[DD-RSH-CAM] ZnInGaO4 (indium gallium zinc oxide) (space group R3m, No. 160), Li dopant on a Zn site (Li_Zn): emission width at 300 K (electron capture at charge 0) = 0.74 eV
[DFT-LDA] InAsO4 (indium arsenate) (space group Cmmm, No. 65) (remark: without LO-TO splitting): top optical phonon = 774 cm⁻¹
[r2SCAN meta-GGA] Al4F15Pd (space group C2, No. 5): volume = 11 Å³ per atom
[r2SCAN meta-GGA] Pu3SnH (space group Pm-3m): states at the Fermi level = 2.41 per eV per atom
[r2SCAN+U] Co3MnO16P4 (space group Pm, No. 6): shear modulus = 51.6 GPa, Young's modulus = 121 GPa, Poisson ratio = 0.18, density = 3.79 g/cm³, hydrostatic bulk modulus = 60.0 GPa, universal anisotropy index = 0.50
[r2SCAN meta-GGA] U2Co3Si5 (space group Ibam): largest spin moment within a sphere = 1.82 μB
[r2SCAN+rVV10] W2C (010) on a SrCaSi (001) substrate: shortest distance across = 1.96 Å
[r2SCAN+rVV10] S4SnTe (space group C2/m, No. 12): energy above hull = 56 meV/atom, cohesive energy = 3.25 eV/atom, density = 4.32 g/cm³, formation energy with spin-orbit coupling = -0.194 eV/atom
[r2SCAN meta-GGA] CoAl on InAlAs2(001): interface energy = 1.57 J/m²
[r2SCAN with HSE06 band edges] AsCdGaS (space group R3m, No. 160), vanadium dopant on a Ga site, in the growth regime where the defect forms most readily (remark: further charges may be stable): formation energy with Fermi level in mid gap = 1.13 eV
[r2SCAN meta-GGA] Ca2GaO5Rh (space group Cmc2_1, No. 36), at 600 kelvin: median free path (heat carriers) = 7.4 nm, median speed (heat carriers) = 3.0 km/s, median lifetime (heat carriers) = 2.1 ps
[r2SCAN meta-GGA] CaAg4Al8Si (space group P4mm): mean interband ε2 from 800 to 2500 nm = 38
[r2SCAN meta-GGA] BaLa2Ru (space group Pmmn), 99Ru Mössbauer spectrum: isomer shift against Ru metal (Ru) = 0.20 mm/s, quadrupole coupling (Ru) = 0.58 mm/s, field gradient Vzz (Ru) = 7.49 ×10²¹ V/m², field gradient's asymmetry (Ru) = 0.48
[r2SCAN+U] CuO5Zn4 (space group I-4, No. 82), temperature: 300: share of the heat-carrying phonons' scattering that is by four-phonon collisions at 300 K by the Boltzmann equation in r2SCAN+U = 18.0 %, free path beyond which half of the heat is carried at 300 K by the Boltzmann equation in r2SCAN+U = 16.1 nm, rise in the lattice thermal conductivity in r2SCAN+U at 300 K with one isotope of each element = 1.7 %
[r2SCAN with HSE06 band edges] InAs (110) with a Dy overlayer (remark: this method failed a lab check: a barrier's change between two contacts on one III–V crystal; this method failed a lab check: a barrier's change between two nitrides or other such compounds on Si or Ge; 4f levels left out): electron barrier = -0.41 eV, hole barrier = 0.66 eV
[Eliashberg theory (on r2SCAN's linear response, with PBEsol's spin-orbit correction)] HfMoN (space group P4/nmm, No. 129): Sommerfeld coefficient γ in r2SCAN, with any correction for spin-orbit coupling = 3.26 mJ/(mol K²), superconducting temperature by anisotropic Eliashberg theory in r2SCAN, with any correction for spin-orbit coupling = 0.4 K, electron-phonon coupling λ = 0.37, superconducting temperature by isotropic Eliashberg theory = 0.2 K, London penetration depth without defects in r2SCAN, with any correction for spin-orbit coupling = 46 nm, coherence length without defects = 2538 nm
[r2SCAN meta-GGA] LuTi2Mn3 (space group P4/mmm) (remark: doubtful): density of states within about 0.2 eV of the Fermi level = 1.005 states/eV per atom, spin polarisation near the Fermi level = -37.88 %, largest spin moment on one atom = 3.515 μB
[HSE06 hybrid DFT] SrS3 (strontium trisulfide) (space group P-42_1m, No. 113), vacancy on the S sublattice (V_S), 4e Wyckoff site, (x, y, z) = (0.18, 0.68, 0.47) (remark: further charges may be stable): transition level above valence band (+1/0) = 0.31 eV, transition level below conduction band (+1/0) = 2.28 eV, transition level above valence band (0/-1) = 2.40 eV, transition level below conduction band (0/-1) = 0.19 eV
[GGA-PBEsol] O2SbSm2 (space group I4/mmm, No. 139), (101) surface, slab thickness = 3.7 Å: net moment = 2.0 μB per atom
[HSE06 hybrid DFT] AlB3P4 (space group R3m, No. 160): volume = 14 Å³ per atom
[r2SCAN meta-GGA] Cr4Ga6Se15 (space group Cm, No. 8): other spins edge below the valence band top = 0.27 eV, other spins edge above the conduction band bottom = 0.90 eV
[r2SCAN meta-GGA] hexagonal gallium nitride, complex of an Al dopant on a Ga site and a Sn dopant on a Ga site (Al_Ga–Sn_Ga): binding energy (positive if they attract) (Al_Ga(0) + Sn_Ga(+1) → Al_Ga–Sn_Ga(+1)) = 0.02 eV
[DFT-LDA] Cs2Sn2Br3Cl2I (space group Amm2): energy of formation = -1.5 eV per atom
[r2SCAN meta-GGA] CuInS2 (space group Pna21), (010) surface, ending in S over CuIn: computed gap at face = 0.40 eV
[HSE06 hybrid DFT] Al4GeO8 (space group C2/m): computed band gap = 5.9 eV
[HSE06 hybrid DFT] CoCu2F6 (space group Cc, No. 9): computed least direct gap = 3.18 eV
[r2SCAN meta-GGA] Co5MnZn2 (space group I4/mmm, No. 139): shear modulus = 92.4 GPa, Young's modulus = 234 GPa, Poisson ratio = 0.27, density = 8.55 g/cm³, hydrostatic bulk modulus = 167 GPa, universal anisotropy index = 1.1
[r2SCAN meta-GGA] Ac2AgO4 (space group I4/mmm): wavelength (dip in reflectance) = 560 nm, reflectance (dip in reflectance) = 6 %
[r2SCAN meta-GGA] F2OSb2Sr2Ti2 (space group I4/mmm, No. 139), 121Sb Mössbauer effect: isomer shift against InSb (Sb) = 1.19 mm/s, quadrupole coupling (Sb) = 3.06 mm/s, field gradient Vzz (Sb) = -6.99 ×10²¹ V/m², field gradient's asymmetry (Sb) = 0.38
[HSE06 hybrid DFT] KCa2Mo2O8(OH)·H2O (space group Cm, No. 8): computed least direct gap = 6.03 eV, computed band gap with spin-orbit coupling = 5.99 eV, density = 3.03 g/cm³, energy above competing phases = -4 meV/atom
[r2SCAN meta-GGA] AlHfSi (space group Cmcm, No. 63): resistivity times mean free path along worst axis = 17.1 ×10⁻¹⁶ Ω m²
[r2SCAN+rVV10] InOBr (space group Pmmn), at 600 K: median free path (heat carriers) = 5.2 nm, median speed (heat carriers) = 2.2 km/s, median lifetime (heat carriers) = 2.7 ps